r2SCAN+rVV10 and r2SCAN gives tetragonal Ga4GeSb2Te (space group #121) a Frohlich coupling strength for holes of 0.093, a polaron binding energy E_p (holes) of 2.2 meV and an averaged LO-phonon energy E_LO of 24 meV.

r²SCAN gives monoclinic cobalt diphosphide (CoP2) (space group #14) a Frohlich coupling strength for holes of 0.177, a polaron binding energy E_p (holes) of 9.4 meV, a hole polaron effective mass of 0.59 m0 and an averaged LO-phonon energy E_LO of 53 meV.

r2SCAN+rVV10 and r2SCAN predicts that K3BAs2 (space group C2/c) has a Frohlich coupling strength for holes of 3.28, a polaron binding energy E_p (holes) of 67 meV, a hole polaron effective mass of 2.3 m0 and an averaged LO-phonon energy E_LO of 20 meV.

r²SCAN gives tetragonal GaCuGeS4 (space group #82) a Frohlich coupling strength for holes of 0.874, a polaron binding energy E_p (holes) of 34 meV and an averaged LO-phonon energy E_LO of 38 meV.

r²SCAN gives orthorhombic Er2SiO4Se (space group #57) a Frohlich coupling strength for holes of 4.17, a polaron binding energy E_p (holes) of 190 meV and an averaged LO-phonon energy E_LO of 42 meV.

r²SCAN predicts that rhombohedral Sn3WP6O24 (space group #146) has a Frohlich coupling strength for holes of 10.2 and an averaged LO-phonon energy E_LO of 77 meV.

r²SCAN predicts that Be2SnGeAs4 (space group I-4) has a Frohlich coupling strength for holes of 0.116, a polaron binding energy E_p (holes) of 3.8 meV, a hole polaron effective mass of 0.27 m0 and an averaged LO-phonon energy E_LO of 33 meV.

r2SCAN+rVV10 and r2SCAN gives α-(UO2)2(C2O4)(OH)2·2H2O a Frohlich coupling strength for holes of 5.46, a polaron binding energy E_p (holes) of 364 meV and an averaged LO-phonon energy E_LO of 61 meV.

r2SCAN+rVV10 and r2SCAN predicts that Sr2CaSnSe4 (space group P2/m) has a Frohlich coupling strength for holes of 2.29, a polaron binding energy E_p (holes) of 50 meV, a hole polaron effective mass of 0.99 m0 and an averaged LO-phonon energy E_LO of 21 meV.

r²SCAN predicts that monoclinic Cs2S2O3·H2O (space group #12) has a Frohlich coupling strength for holes of 18.6 and an averaged LO-phonon energy E_LO of 26 meV.